{"compound": "cubic Ba₂FeAgO₆", "space_group": "Fm3̄m, no. 225", "method": "DFT (PBEsol)", "remark": "not the ground state", "unit cell volume [Å³]": 512.0, "number of formula units Z": 4, "volume per atom [Å³]": 12.80}
{"compound": "rhombohedral BeZn₄SSe₄", "space_group": "R3m, no. 160", "method": "r2SCAN meta-GGA", "unit cell volume (hexagonal axes, 30 atoms) [Å³]": 629.7}
{"compound": "monoclinic Na₃Ce₂ScS₆", "space_group": "C2/m, no. 12", "method": "r2SCAN meta-GGA", "unit cell volume (Z = 2) [Å³]": 560.4}
{"compound": "cubic Ti₃Ni₃B", "space_group": "Fd3̄m, no. 227", "method": "DFT (PBE)", "unit cell volume (112 atoms) [Å³]": 1428}
{"compound": "C16H8F4I2N2O2", "space_group": "P-1", "method": "PET-OMat-S+D3(BJ) (machine-learned potential)", "remark": "doubtful: it relaxed to a cell whose proportions differ from the given one's by over 8%", "unit cell volume (34 atoms) [Å³]": 425.5}
{"compound": "orthorhombic ordered W₀.₅Mo₀.₅Ge₀.₅Si₀.₅", "space_group": "Pmm2, no. 25", "method": "r2SCAN+SOC", "unit cell volume (4 atoms) [Å³]": 61.34}
{"compound": "orthorhombic CsAuAs", "space_group": "Cmce, no. 64", "method": "r2SCAN meta-GGA", "unit cell volume [Å³]": 894.2, "number of formula units Z": 8, "volume per atom [Å³]": 37.26}
{"compound": "cubic Ti₃GaB", "space_group": "Pm3̄m, no. 221", "method": "PET-MAD-S 1.6 (machine-learned potential)", "unit cell volume (Z = 1) [Å³]": 76.09}
{"compound": "monoclinic NiNbO₄", "space_group": "P2/c, no. 13", "method": "r2SCAN meta-GGA", "unit cell volume (12 atoms) [Å³]": 123.3, "volume per atom [Å³]": 10.27}
{"compound": "monoclinic GeTaN₃", "space_group": "Cc, no. 9", "method": "r2SCAN meta-GGA", "unit cell volume [Å³]": 325.0, "number of formula units Z": 4}
{"compound": "hexagonal CeH₃O₃", "space_group": "P6₃/m, no. 176", "method": "DFT (PBE)", "unit cell volume (Z = 2) [Å³]": 140.7}
{"compound": "Ta2O3Se", "space_group": "P3m1", "method": "PBE+D3(BJ)", "unit cell volume (6 atoms) [Å³]": 85.84}
{"compound": "cubic Nb₃Au", "space_group": "Pm3̄n, no. 223", "method": "PBE+rVV10L", "unit cell volume (8 atoms) [Å³]": 141.7}
{"compound": "monoclinic VOF", "space_group": "P2₁/m, no. 11", "method": "r2SCAN+rVV10", "unit cell volume (6 atoms) [Å³]": 59.64}
{"compound": "tetragonal Ca₂YGa₃", "space_group": "P4/mmm, no. 123", "method": "DFT (PBEsol)", "unit cell volume [Å³]": 137.8, "number of atoms in the cell": 6}
{"compound": "Ga2O2(SeO3)", "space_group": "P21/c", "method": "r2SCAN+rVV10", "unit cell volume [Å³]": 434.6, "number of formula units Z": 4}
{"compound": "monoclinic Ag₂HgSiSe₂Te₂", "space_group": "Pm, no. 6", "method": "MACE-MPA-0 (machine-learned potential)", "unit cell volume [Å³]": 475.5, "number of atoms in the cell": 16, "volume per atom [Å³]": 29.72}
{"compound": "tetragonal Ba₂GdNbO₆", "space_group": "I4/m, no. 87", "method": "r2SCAN meta-GGA", "unit cell volume [Å³]": 307.4, "number of formula units Z": 2, "volume per atom [Å³]": 15.37}
{"compound": "orthorhombic Ge₂ZrTiO₆", "space_group": "Pmm2, no. 25", "method": "DFT (PBEsol)", "unit cell volume [Å³]": 130.7, "number of formula units Z": 1}
{"compound": "trigonal AlB₂P₂As", "space_group": "P3m1, no. 156", "method": "SevenNet-l3i5 (machine-learned potential)", "remark": "doubtful: it relaxed to a cell whose proportions differ from the given one's by over 8%", "unit cell volume (Z = 1) [Å³]": 85.83}
{"compound": "trigonal CsScP₂O₇", "space_group": "P312, no. 149", "method": "r2SCAN meta-GGA", "unit cell volume (Z = 1) [Å³]": 162.5}
{"compound": "orthorhombic CdPdIr₂O₆", "space_group": "Cmmm, no. 65", "method": "r2SCAN meta-GGA", "unit cell volume (20 atoms) [Å³]": 232.8}
{"compound": "rock-salt InP", "method": "AM05", "unit cell volume (Z = 4) [Å³]": 165.8, "volume per atom [Å³]": 20.72}
{"compound": "hexagonal TiAgAl", "space_group": "P6₃/mmc, no. 194", "method": "vdW-DF3-opt1", "unit cell volume (Z = 2) [Å³]": 97.65, "volume per atom [Å³]": 16.28}